Simulation summary

| crystal | symmetry | functional | remark | result |
|---|---|---|---|---|
| Sn2Ge3 | Imm2 | GFN1-xTB (tight binding) | - | cell volume V 548.5 Å³; number of formula units Z 4 |
| Mg2Zn4SeTe5 | P3m1 | DFT (LDA) | - | cell volume V (12 atoms) 333.6 Å³ |
| Nb3Mo7 | C2/m | DFT (r2SCAN) | - | cell volume V (Z = 2) 325.0 Å³ |
| MgTiRh2 | P4/mmm | DFT (r2SCAN) | - | cell volume V (Z = 1) 58.92 Å³; volume per atom 14.73 Å³ |
| HfZrTi2S8 | P3m1 | MACE-MPA-0+D3(BJ) (machine-learned potential) | - | cell volume V 245.3 Å³; number of formula units Z 1; volume per atom 20.44 Å³ |
| PbHg4S3Se2 | C2/m | PET-MAD-S 1.6 (machine-learned potential) | - | cell volume V (Z = 2) 469.8 Å³ |
| Nb2Ir2SnGe | Pm | DFT (r2SCAN) | - | cell volume V (24 atoms) 453.4 Å³ |
| ZnIrF6 | P-31c | DFT (r2SCAN) | - | cell volume V 196.2 Å³; number of atoms in the cell 16 |
| zirconium diphosphide (ZrP2) | P6/mmm | DFT (r2SCAN) | - | cell volume V (3 atoms) 49.00 Å³ |
| ZrSn3Se7S | Cm | PBE+D3(BJ) | - | cell volume V 599.4 Å³; number of formula units Z 2 |
| Sr2FeCuP2 | P-6m2 | hybrid DFT (HSE06) | not the ground state | cell volume V 129.3 Å³; number of formula units Z 1 |
| SrGeSe3 | R32 | DFT-PBE | - | cell volume V (hexagonal axes) 856.4 Å³; number of formula units Z 6 |
| Ba2AsF | I-42d | HSE06+D3 | - | cell volume V (Z = 4) 469.1 Å³ |
| Hg3S2Cl2 | C2/m | DFT (r2SCAN) | - | cell volume V (Z = 4) 765.2 Å³ |
| AgGaOS | P21/c | MACE-MPA-0 (machine-learned potential) | - | cell volume V (16 atoms) 309.8 Å³ |
| Ga3Al2N2Sb3 | I-4m2 | DFT-PBEsol | - | cell volume V 398.7 Å³; number of atoms in the cell 20 |
| Al4P3As | Pmm2 | GFN1-xTB (tight binding) | - | cell volume V 171.5 Å³; number of formula units Z 1 |
| Cu2Ag2Al | I4/mmm | r2SCAN+SOC | - | cell volume V 143.4 Å³; number of atoms in the cell 10 |
| copper(II) selenide (CuSe) | P63/mmc | DFT-PBE | - | cell volume V (4 atoms) 69.18 Å³; volume per atom 17.30 Å³ |
| HfZr3V4Sn4 | Amm2 | DFT (r2SCAN) | - | cell volume V 467.5 Å³; number of formula units Z 2; volume per atom 19.48 Å³ |
| CdV2Te4 | C2/m | DFT-PBEsol | - | cell volume V 351.8 Å³; number of atoms in the cell 14 |
| Ba3MnPuS6 | R-3c | r2SCAN+rVV10 | - | cell volume V (hexagonal axes, 66 atoms) 1701 Å³ |
| CuIn2GeO6 | P1 | DFT (r2SCAN) | - | cell volume V 111.1 Å³; number of atoms in the cell 10 |
| TiCo7 | P-6m2 | DFT (r2SCAN) | doubtful | cell volume V 89.04 Å³; number of atoms in the cell 8 |
| Pb4SSe2Te | F222 | DFT (r2SCAN) | - | cell volume V 968.8 Å³; number of atoms in the cell 32; volume per atom 30.27 Å³ |
| NbPtSe4 | P2/m | GFN1-xTB (tight binding) | - | cell volume V 109.3 Å³; number of atoms in the cell 6 |
| Rb | Im-3m | DFT (LDA) | - | cell volume V 154.4 Å³; number of atoms in the cell 2; volume per atom 77.21 Å³ |
| beta-cobalt aluminide | - | HISS | - | cell volume V (2 atoms) 21.75 Å³; volume per atom 10.88 Å³ |
| tin dioxide (SnO2) | Pnma | MACE-MPA-0 (machine-learned potential) | - | cell volume V 339.9 Å³; number of atoms in the cell 24; volume per atom 14.16 Å³ |
| La2NbAg | P-1 | DFT (r2SCAN) | - | cell volume V 2028 Å³; number of formula units Z 18 |
| Mo4Al | I4/m | PET-OMat-S (machine-learned potential) | - | cell volume V 155.8 Å³; number of formula units Z 2; volume per atom 15.58 Å³ |
| La2AgSi | P21/m | PET-MAD-S 1.6 (machine-learned potential) | - | cell volume V (Z = 2) 219.9 Å³ |